Simulation summary

orthorhombic PbRb₂Sb₂Sr in Ibam / r2SCAN+rVV10 / energy above the hull (EAH) 40 meV atom⁻¹ / E_coh per atom 2.71 eV per atom / theoretical density 4.64 g cm⁻³ / spin-orbit-corrected formation energy per atom -0.651 eV per atom
trigonal C₅NbSi₂Ti₂ in P3m1, N-for-C substitution (N_C) (next to 3 Si and 1 Ti), site fraction 1/15 / r2SCAN meta-GGA / a 3.216 Å / lattice parameter c 13.57 Å / ⟨dNN⟩ (dopant site, 4-fold coordination) 1.984 Å / volume change per atom -0.648 %
2H-Te₂V in P6₃/mmc / rVV10 / bulk elastic modulus 35 GPa
Ti₃AlC₂/InGaP₂(001) Schottky contact / r2SCAN with HSE06 band edges (remark: this method failed its lab check) / ΦBn 0.59 eV / ΦBp 1.15 eV
Zr2Ti3Ge4 in P21/c / r2SCAN meta-GGA / theoretical VBM–CBM gap 0.00 eV
Fm-3m CaO(100) on a R-3m BaGeF₆(01-12) substrate, lattice match 2 / r2SCAN+rVV10 with HSE06 band edges / valence band offset Ev(film) − Ev(substrate) 4.27 eV / conduction band offset Ec(film) − Ec(substrate) 1.02 eV
tetragonal AlBiNi₂Ti₂ in I-42d, Te-for-Bi substitution (Te_Bi), growth conditions most conducive to defect formation / r2SCAN with HSE06 band edges / formation energy E_f of the defect with charge +1 for a Fermi level at the top of the valence band -0.16 eV / formation energy E_f of the defect with charge 0 for a Fermi level at the top of the valence band 0.49 eV
monoclinic AgBr₆SbTl₂ in P2₁/c / r2SCAN+rVV10 / mean atoms-in-molecules (AIM) basin volume for Tl 31.1 Å³ / mean atoms-in-molecules (AIM) basin volume for Ag 19.4 Å³ / mean atoms-in-molecules (AIM) basin volume for Sb 20.4 Å³ / mean atoms-in-molecules (AIM) basin volume for Br 35.1 Å³
bilayer with MoSTe on top of GaGeTe / r2SCAN+rVV10 / adhesion energy 14.8 meV Å⁻² / interface spacing 3.91 Å / interfacial dipole step ΔV -0.0105 eV
tetragonal NiPRh in P4/nmm / r2SCAN meta-GGA / E_f -0.71 eV per atom
monoclinic IrY₈Zn₂ in C2/m / r2SCAN meta-GGA / C44 36.5 GPa / C55 6.9 GPa / C66 40.5 GPa / C15 -1.0 GPa / C25 1.1 GPa / C35 -6.3 GPa
monoclinic AsBa₃ClO in P2₁/m / r2SCAN+rVV10 / mean atoms-in-molecules (AIM) basin volume for Ba 29.5 Å³ / mean atoms-in-molecules (AIM) basin volume for As 44.2 Å³ / mean atoms-in-molecules (AIM) basin volume for O 18.4 Å³ / mean atoms-in-molecules (AIM) basin volume for Cl 38.6 Å³
tetragonal CuNaSe in P4/nmm / r2SCAN meta-GGA / B/G ratio 1.98 / speed of sound (longitudinal) 3.97 km s⁻¹ / transverse sound velocity 2.18 km s⁻¹ / average acoustic velocity 2.43 km s⁻¹ / Debye temperature θD 273 K / κ_min 0.66 W m⁻¹ K⁻¹
ScHfWO6 in P42nm / r2SCAN+U / oxygen 2p occupation number per atom 4.9 / centre of gravity of the occupied O 2p states with respect to the top of the valence band -3.90 eV
PtSi4C4Sn in P3m1 / HSE06 hybrid DFT / V/N 12.6 Å3/atom
monoclinic F₇SnTa in P2₁/m / r2SCAN+rVV10 / V/N 13.2 Å3/atom
Ba3SeS2 in C2/c / r2SCAN meta-GGA / r2SCAN gap without SOC 2.45 eV
orthorhombic Ca₂IrNiSn₄ in Amm2 / r2SCAN meta-GGA / free-carrier plasma energy without interband screening 4.07 eV / smallest eigenvalue of the unscreened plasma frequency tensor 3.62 eV / first (lowest) plasmon energy 13.61 eV / opaque-surface solar absorptance α_sol 46 % / T_lum (film thickness 10 nm) 29 % / hyperbolic bandwidth 0.00 eV
amorphous WO3, O vacancy, mean over sites / HSE06 hybrid DFT (remark: this method missed its lab check; a learned potential made the glass; only 1 of 6 sites gave a value) / vertical trap level above the valence band edge for q = +2 → +1 3.64 eV / E_CBM − ε_vert(+2→+1) 0.12 eV / vertical trap level above the valence band edge for q = -1 → 0 2.60 eV / vertical trap level above the valence band edge for q = -2 → -1 3.64 eV / E_CBM − ε_vert(-2→-1) 0.12 eV
hexagonal O₉Si₃SrZr in P-6c2 / r2SCAN meta-GGA / one-dimensional rms displacement of Sr atoms at 298 K 0.104 Å / one-dimensional rms displacement of Zr atoms at 298 K 0.069 Å / one-dimensional rms displacement of Si atoms at 298 K 0.068 Å / one-dimensional rms displacement of O atoms at 298 K 0.092 Å
trigonal CaLi₃Zn₈ in P3m1 / r2SCAN meta-GGA / interband imaginary permittivity ε″ at 0.5 eV 138 / interband imaginary permittivity ε″ at 0.75 eV 105 / interband imaginary permittivity ε″ at 1 eV 47 / interband imaginary permittivity ε″ at 1.25 eV 32 / interband imaginary permittivity ε″ at 1.5 eV 30 / interband imaginary permittivity ε″ at 2 eV 20
tetragonal Ba₃Ni₂O₆ in I4/mmm / Meep, on r2SCAN / WGP extinction ratio at 365 nm 4.1 dB / optical transmission through the wire-grid polarizer (WGP) at 365 nm 74 %
monoclinic Co₃La₂Ru in Cm / r2SCAN meta-GGA / unscreened plasma frequency 1.78 eV / Fermi-surface rms average of vF 1.69 ×10⁵ m/s / ρ0 × λ 29.4 ×10⁻¹⁶ Ω m² / plasma frequency along the direction where it is lowest 1.53 eV / maximum Drude plasma frequency 1.95 eV / resistivity × MFP along the best axis 26.5 ×10⁻¹⁶ Ω m²
YGaAl2 in P4/mmm, Zn substituting for Al, 1 in 16 / DFT (PBEsol) / density of electronic states g(E) within roughly 0.4 eV on either side of the Fermi level 0.331 states/eV per atom
hexagonal BaGa₆Pd₄ in P-6m2 / r2SCAN meta-GGA / V/N 17.9 Å3/atom
monoclinic PdSe₃Sn in C2/m, neutral Pd vacancy (V_Pd), cell size N_atoms = 30 / rVV10 (remark: doubtful: the moment doesn't fit the electron count, so bands are partly filled on this k-mesh) / total magnetic moment per cell 1.725 Bohr magnetons / maximum spin magnetic moment on a single atom 0.235 Bohr magnetons
rhombohedral O₆RhSr₃Tb in R-3c, temperature: 300 K / r2SCAN meta-GGA / lattice component of thermal conductivity (κl) 5.3 W m⁻¹ K⁻¹ / isotopically pure lattice thermal conductivity 5.3 W m⁻¹ K⁻¹ / lattice contribution to the thermal conductivity with 100 nm grains 3.8 W m⁻¹ K⁻¹ / lattice thermal diffusivity αL 2.2 mm²/s / heat capacity at constant volume (Cv) 2.42 MJ/(m³ K) / mode-heat-capacity-weighted average anharmonic linewidth as a percentage of frequency 1.8
tetragonal AlFe₂Mn in P4/mmm / r2SCAN meta-GGA / Al-site Vzz -0.17 ×10²¹ V/m² / (Vxx − Vyy)/Vzz at the Al site 0.00 / Al NQCC (absolute value) 0.588 MHz / highest nuclear quadrupole resonance frequency of aluminum 0.176 MHz
orthorhombic AsSbSe₃ in Pnma, neutral Se vacancy (V_Se), 4c position, (x, y, z) = (0.17, 0.25, 0.97), selenium-rich environment / r2SCAN+rVV10 / ΔEf without atomic relaxation 1.90 eV / total magnetic moment change ΔM 0.0 Bohr magnetons
GeS in P63mc / r2SCAN+rVV10 / mass-specific isochoric heat capacity at 298 K 0.438 kJ/(kg K)
monoclinic Au₇Ga₄La₃ in C2/m / r2SCAN meta-GGA / gallium 4s occupation number per atom 1.3 / gallium 4s band centre (filled states only, Fermi level at zero) -6.55 eV / gallium 4p occupation number per atom 2.3 / gallium 4p band centre (filled states only, Fermi level at zero) -3.02 eV
rhombohedral BrHN₂Pb₄ in R-3m / r2SCAN meta-GGA / V/N 20.7 Å3/atom